Calculated properties

| crystal | space group | case | method | calculated Eg [eV] | experiment |
|---|---|---|---|---|---|
| C16H20NiO10 | P-1 | - | HSE06 | 3.58 | - |
| fcc Ar | Fm-3m | - | TASK | 13.22 | band gap = 14.15 eV (fcc) |
| GeS2 | P42/nmc | - | rev-vdW-DF2 | 0.87 | GeS2 (amorphous): optical gap = 3.15 eV |
| Ir4NiSi2 | R-3m | +4.5% biaxial strain in (0001), no Poisson relaxation | rMGGAC | 0.00 | - |